Simulation summary

TaNb6Sb (Amm2) | r²SCAN | imaginary dielectric function ε<sub>2</sub> (interband only) at 0.5 eV 100 | imaginary dielectric function ε<sub>2</sub> (interband only) at 0.75 eV 68 | imaginary dielectric function ε<sub>2</sub> (interband only) at 1 eV 58 | imaginary dielectric function ε<sub>2</sub> (interband only) at 1.25 eV 47 | imaginary dielectric function ε<sub>2</sub> (interband only) at 1.5 eV 38 | imaginary dielectric function ε<sub>2</sub> (interband only) at 2 eV 23
rhombohedral SrBi<sub>2</sub>As<sub>2</sub> (R-3m) | r2SCAN+rVV10 | imaginary dielectric function ε<sub>2</sub> (interband only) at 0.5 eV 59 | imaginary dielectric function ε<sub>2</sub> (interband only) at 0.75 eV 32 | imaginary dielectric function ε<sub>2</sub> (interband only) at 1 eV 23 | imaginary dielectric function ε<sub>2</sub> (interband only) at 1.25 eV 14 | imaginary dielectric function ε<sub>2</sub> (interband only) at 1.5 eV 11 | imaginary dielectric function ε<sub>2</sub> (interband only) at 2 eV 12
monoclinic La<sub>4</sub>PdN (C2/c) | r²SCAN | imaginary dielectric function ε<sub>2</sub> (interband only) at 0.5 eV 74 | imaginary dielectric function ε<sub>2</sub> (interband only) at 0.75 eV 51 | imaginary dielectric function ε<sub>2</sub> (interband only) at 1 eV 35 | imaginary dielectric function ε<sub>2</sub> (interband only) at 1.25 eV 28 | imaginary dielectric function ε<sub>2</sub> (interband only) at 1.5 eV 21 | imaginary dielectric function ε<sub>2</sub> (interband only) at 2 eV 13
cubic V<sub>6</sub>RhGe (Pm-3) | r²SCAN | imaginary dielectric function ε<sub>2</sub> (interband only) at 3 eV 18 | imaginary dielectric function ε<sub>2</sub> (interband only) at 5 eV 9.8
CoBe3 (I4/mmm) | r²SCAN | imaginary dielectric function ε<sub>2</sub> (interband only) at 3 eV 16 | imaginary dielectric function ε<sub>2</sub> (interband only) at 5 eV 8.7
orthorhombic Ru<sub>2</sub>Rh (Cmcm) | r²SCAN | imaginary dielectric function ε<sub>2</sub> (interband only) at 0.5 eV 166 | imaginary dielectric function ε<sub>2</sub> (interband only) at 0.75 eV 107 | imaginary dielectric function ε<sub>2</sub> (interband only) at 1 eV 77 | imaginary dielectric function ε<sub>2</sub> (interband only) at 1.25 eV 60 | imaginary dielectric function ε<sub>2</sub> (interband only) at 1.5 eV 52 | imaginary dielectric function ε<sub>2</sub> (interband only) at 2 eV 51
orthorhombic ZrNiRhAu (Pmmm) | r²SCAN | imaginary dielectric function ε<sub>2</sub> (interband only) at 0.5 eV 4.3 | imaginary dielectric function ε<sub>2</sub> (interband only) at 0.75 eV 9.4 | imaginary dielectric function ε<sub>2</sub> (interband only) at 1 eV 16 | imaginary dielectric function ε<sub>2</sub> (interband only) at 1.25 eV 24 | imaginary dielectric function ε<sub>2</sub> (interband only) at 1.5 eV 34 | imaginary dielectric function ε<sub>2</sub> (interband only) at 2 eV 44
orthorhombic Y<sub>2</sub>Ag<sub>3</sub>Zn (Pmm2) | r²SCAN | imaginary dielectric function ε<sub>2</sub> (interband only) at 0.5 eV 108 | imaginary dielectric function ε<sub>2</sub> (interband only) at 0.75 eV 59 | imaginary dielectric function ε<sub>2</sub> (interband only) at 1 eV 33 | imaginary dielectric function ε<sub>2</sub> (interband only) at 1.25 eV 23 | imaginary dielectric function ε<sub>2</sub> (interband only) at 1.5 eV 18 | imaginary dielectric function ε<sub>2</sub> (interband only) at 2 eV 10
Co2BeGe (Fm-3m) | r²SCAN | imaginary dielectric function ε<sub>2</sub> (interband only) at 3 eV 10 | imaginary dielectric function ε<sub>2</sub> (interband only) at 5 eV 9.1
orthorhombic Mg<sub>8</sub>AuGa<sub>2</sub> (Immm) | r²SCAN | imaginary dielectric function ε<sub>2</sub> (interband only) at 0.5 eV 78 | imaginary dielectric function ε<sub>2</sub> (interband only) at 0.75 eV 34 | imaginary dielectric function ε<sub>2</sub> (interband only) at 1 eV 34 | imaginary dielectric function ε<sub>2</sub> (interband only) at 1.25 eV 35 | imaginary dielectric function ε<sub>2</sub> (interband only) at 1.5 eV 47 | imaginary dielectric function ε<sub>2</sub> (interband only) at 2 eV 37
tetragonal MgTi<sub>2</sub>Ga<sub>2</sub> (P4/mbm) | r²SCAN | imaginary dielectric function ε<sub>2</sub> (interband only) at 3 eV 11 | imaginary dielectric function ε<sub>2</sub> (interband only) at 5 eV 11
tetragonal Sc<sub>4</sub>AsSe<sub>3</sub> (I4/mmm) | r²SCAN | imaginary dielectric function ε<sub>2</sub> (interband only) at 0.5 eV 53 | imaginary dielectric function ε<sub>2</sub> (interband only) at 0.75 eV 11 | imaginary dielectric function ε<sub>2</sub> (interband only) at 1 eV 4.2 | imaginary dielectric function ε<sub>2</sub> (interband only) at 1.25 eV 2.7 | imaginary dielectric function ε<sub>2</sub> (interband only) at 1.5 eV 2.4 | imaginary dielectric function ε<sub>2</sub> (interband only) at 2 eV 2.1
hexagonal SrAgZn (P-6m2) | r²SCAN | imaginary dielectric function ε<sub>2</sub> (interband only) at 0.5 eV 62 | imaginary dielectric function ε<sub>2</sub> (interband only) at 0.75 eV 18 | imaginary dielectric function ε<sub>2</sub> (interband only) at 1 eV 8.6 | imaginary dielectric function ε<sub>2</sub> (interband only) at 1.25 eV 17 | imaginary dielectric function ε<sub>2</sub> (interband only) at 1.5 eV 17 | imaginary dielectric function ε<sub>2</sub> (interband only) at 2 eV 9.1
tetragonal LaMg<sub>2</sub>AuIn (I4mm) | r²SCAN | imaginary dielectric function ε<sub>2</sub> (interband only) at 3 eV 7.5 | imaginary dielectric function ε<sub>2</sub> (interband only) at 5 eV 5.7
hexagonal Mg<sub>2</sub>Ir<sub>12</sub>Si<sub>7</sub> (P-6) | r²SCAN | imaginary dielectric function ε<sub>2</sub> (interband only) at 0.5 eV 63 | imaginary dielectric function ε<sub>2</sub> (interband only) at 0.75 eV 38 | imaginary dielectric function ε<sub>2</sub> (interband only) at 1 eV 28 | imaginary dielectric function ε<sub>2</sub> (interband only) at 1.25 eV 29 | imaginary dielectric function ε<sub>2</sub> (interband only) at 1.5 eV 35 | imaginary dielectric function ε<sub>2</sub> (interband only) at 2 eV 20
hexagonal ThRu<sub>3</sub>B<sub>2</sub> (P6/mmm) | r²SCAN | imaginary dielectric function ε<sub>2</sub> (interband only) at 0.5 eV 34 | imaginary dielectric function ε<sub>2</sub> (interband only) at 0.75 eV 40 | imaginary dielectric function ε<sub>2</sub> (interband only) at 1 eV 38 | imaginary dielectric function ε<sub>2</sub> (interband only) at 1.25 eV 28 | imaginary dielectric function ε<sub>2</sub> (interband only) at 1.5 eV 23 | imaginary dielectric function ε<sub>2</sub> (interband only) at 2 eV 20
monoclinic Ca<sub>3</sub>Pd<sub>4</sub>In<sub>2</sub> (C2/m) | r²SCAN | imaginary dielectric function ε<sub>2</sub> (interband only) at 0.5 eV 67 | imaginary dielectric function ε<sub>2</sub> (interband only) at 0.75 eV 43 | imaginary dielectric function ε<sub>2</sub> (interband only) at 1 eV 20 | imaginary dielectric function ε<sub>2</sub> (interband only) at 1.25 eV 10 | imaginary dielectric function ε<sub>2</sub> (interband only) at 1.5 eV 7.0 | imaginary dielectric function ε<sub>2</sub> (interband only) at 2 eV 7.1
rhombohedral Cs<sub>2</sub>InSbI<sub>6</sub> (R-3) | r2SCAN+rVV10 | imaginary dielectric function ε<sub>2</sub> (interband only) at 3 eV 3.6 | imaginary dielectric function ε<sub>2</sub> (interband only) at 5 eV 1.2
SrMg4Pd (Pmma) | r²SCAN | imaginary dielectric function ε<sub>2</sub> (interband only) at 0.5 eV 99 | imaginary dielectric function ε<sub>2</sub> (interband only) at 0.75 eV 60 | imaginary dielectric function ε<sub>2</sub> (interband only) at 1 eV 29 | imaginary dielectric function ε<sub>2</sub> (interband only) at 1.25 eV 17 | imaginary dielectric function ε<sub>2</sub> (interband only) at 1.5 eV 11 | imaginary dielectric function ε<sub>2</sub> (interband only) at 2 eV 12
rhombohedral V<sub>3</sub>Fe<sub>3</sub>Al<sub>2</sub> (R3m) | r²SCAN | imaginary dielectric function ε<sub>2</sub> (interband only) at 0.5 eV 3.4 | imaginary dielectric function ε<sub>2</sub> (interband only) at 0.75 eV 22 | imaginary dielectric function ε<sub>2</sub> (interband only) at 1 eV 34 | imaginary dielectric function ε<sub>2</sub> (interband only) at 1.25 eV 32 | imaginary dielectric function ε<sub>2</sub> (interband only) at 1.5 eV 38 | imaginary dielectric function ε<sub>2</sub> (interband only) at 2 eV 41
orthorhombic MgAu<sub>2</sub>In (Pmmn) | r²SCAN | imaginary dielectric function ε<sub>2</sub> (interband only) at 3 eV 6.3 | imaginary dielectric function ε<sub>2</sub> (interband only) at 5 eV 3.2
Mg3AuIn (C2/m) | r²SCAN | imaginary dielectric function ε<sub>2</sub> (interband only) at 0.5 eV 89 | imaginary dielectric function ε<sub>2</sub> (interband only) at 0.75 eV 48 | imaginary dielectric function ε<sub>2</sub> (interband only) at 1 eV 33 | imaginary dielectric function ε<sub>2</sub> (interband only) at 1.25 eV 26 | imaginary dielectric function ε<sub>2</sub> (interband only) at 1.5 eV 24 | imaginary dielectric function ε<sub>2</sub> (interband only) at 2 eV 27
monoclinic Rh<sub>4</sub>Si<sub>3</sub>As (Pm) | r²SCAN | imaginary dielectric function ε<sub>2</sub> (interband only) at 0.5 eV 9.3 | imaginary dielectric function ε<sub>2</sub> (interband only) at 0.75 eV 7.7 | imaginary dielectric function ε<sub>2</sub> (interband only) at 1 eV 7.3 | imaginary dielectric function ε<sub>2</sub> (interband only) at 1.25 eV 6.7 | imaginary dielectric function ε<sub>2</sub> (interband only) at 1.5 eV 9.2 | imaginary dielectric function ε<sub>2</sub> (interband only) at 2 eV 16
RhPd2Zn3Ga3 (P-62m) | r²SCAN | imaginary dielectric function ε<sub>2</sub> (interband only) at 0.5 eV 96 | imaginary dielectric function ε<sub>2</sub> (interband only) at 0.75 eV 49 | imaginary dielectric function ε<sub>2</sub> (interband only) at 1 eV 26 | imaginary dielectric function ε<sub>2</sub> (interband only) at 1.25 eV 22 | imaginary dielectric function ε<sub>2</sub> (interband only) at 1.5 eV 18 | imaginary dielectric function ε<sub>2</sub> (interband only) at 2 eV 16